Simulation summary

As1 Br2 Li5 S4 (space group #38) was studied in r2SCAN meta-GGA, where its quadrupole coupling size (Br) equals 38.0 MHz and its highest NQR line (Br) equals 20.7 MHz.
Within r2SCAN+SOC, n-type carriers in Ag2 Ge1 S1 Se2 (space group #36) (remark: The undoped crystal's own electrons and holes change the coefficient by 10 μV/K or more up to 10¹⁸ per cm³ at 900 K, and the second set's often at heavier doping and lower temperature too. Those values hang on the gap, and on giving electrons and holes the same relaxation time. r2SCAN usually makes a gap too narrow. HSE06 gives these bands a gap of 1.05 eV) is found to have a Seebeck coefficient at 300 K (doping 1e+18 per cm³) of -236 μV/K, a Seebeck coefficient at 300 K (doping 1e+19 per cm³) of -86 μV/K and a Seebeck coefficient at 300 K (doping 1e+20 per cm³) of -25 μV/K.